First-principles data

formula	symmetry	method	result
sodium lithium sulfide (Na3LiS4)	No. 38	vdW-DF3-opt2	cell volume 391.8 Å³; number of atoms in the cell 16; volume per atom 24.49 Å³
Hg3Zn2SeTe4	Cm	PET-OMat-S (machine-learned potential)	cell volume (20 atoms) 649.8 Å³; volume per atom 32.49 Å³
ScVW intermetallic	No. 74	GGA-PBE	cell volume (Z = 4) 212.6 Å³; volume per atom 17.71 Å³
rubidium manganese tin bromide (Rb2MnSnBr6)	No. 225	r²SCAN+U+rVV10	cell volume 1362 Å³; number of formula units Z 4; volume per atom 34.06 Å³
tetradymite-type Hf2PTe2	R-3m	rVV10	cell volume (hexagonal axes, 15 atoms) 380.9 Å³
Mg3SeO6	No. 148	MACE-MPA-0+D3(BJ) (machine-learned potential)	cell volume (hexagonal axes, 60 atoms) 621.8 Å³; volume per atom 10.36 Å³
ScMoGa2 intermetallic	No. 25	GGA-PBEsol	cell volume 66.83 Å³; number of formula units Z 1
VPb2 intermetallic	No. 70	GGA-PBEsol	cell volume 1037 Å³; number of atoms in the cell 48
L12 Pd3Fe	No. 221	PET-OMat-S (machine-learned potential)	cell volume 58.76 Å³; number of formula units Z 1; volume per atom 14.69 Å³
gold cobalt gallium fluoride (Au2CoGaF7)	No. 74	PBE+U	cell volume 623.9 Å³; number of atoms in the cell 44
Na2BaAg2Se3	P-4m2	r²SCAN+rVV10	cell volume 196.1 Å³; number of atoms in the cell 8
Ag (metallic silver)	No. 225	r²SCAN	cell volume 69.29 Å³; number of atoms in the cell 4
antiperovskite Ca3SnO	Pm-3m	MS1	cell volume 114.9 Å³; number of formula units Z 1
B2 YMg	No. 221	revPBE	cell volume 56.50 Å³; number of formula units Z 1
TiRu5CoAl5	I-4m2	r²SCAN	cell volume (24 atoms) 316.0 Å³; volume per atom 13.17 Å³
AgAl intermetallic	No. 51	PET-OMAD-S (machine-learned potential)	cell volume 64.52 Å³; number of formula units Z 2
SnReS3Se	No. 156	r²SCAN+D3(BJ)	cell volume 125.0 Å³; number of formula units Z 1
Rb2AuSb	Cmcm	GGA-PBE	cell volume 630.1 Å³; number of formula units Z 4
tin silicide (SnSi3)	No. 156	r²SCAN	cell volume 93.82 Å³; number of formula units Z 1
CaWO4 (calcium wolframate)	No. 141	HSE	cell volume (Z = 4) 364.6 Å³; volume per atom 15.19 Å³
Nd2Sn2O7 (neodymium tin oxide)	No. 227	r²SCAN0	cell volume 1174 Å³; number of atoms in the cell 88
erbium ferrite orthoferrite	-	PBE+U	cell volume (Z = 4) 227.8 Å³
calcium thallium indium nitride (CaTlInN2)	No. 8	GGA-PBEsol	cell volume (10 atoms) 161.2 Å³
NaLi3InVO6	No. 1	PET-OMAD-S+D3(BJ) (machine-learned potential)	cell volume 140.4 Å³; number of formula units Z 1
B2 HfPd	-	GGA-PBE	cell volume (2 atoms) 36.94 Å³
PtCd3Ag intermetallic	No. 8	GGA-PBEsol	cell volume (10 atoms) 178.2 Å³; volume per atom 17.82 Å³
Cs2SiAs2	No. 72	MACE-MPA-0 (machine-learned potential)	cell volume 714.6 Å³; number of atoms in the cell 20
Na2BaNiAl20TiO35	No. 2	r²SCAN	cell volume (Z = 1) 623.4 Å³
MgHg2Zn2Se5	I-4m2	GGA-PBEsol	cell volume 512.8 Å³; number of formula units Z 2
NbVRh2In intermetallic	No. 107	HISS	cell volume (10 atoms) 155.3 Å³; volume per atom 15.53 Å³
FeSbO4 (ferric antimonate)	No. 65	r²SCAN	cell volume 133.2 Å³; number of formula units Z 2
Zr2CdC	Cmcm	GGA-PBEsol	cell volume 275.6 Å³; number of formula units Z 4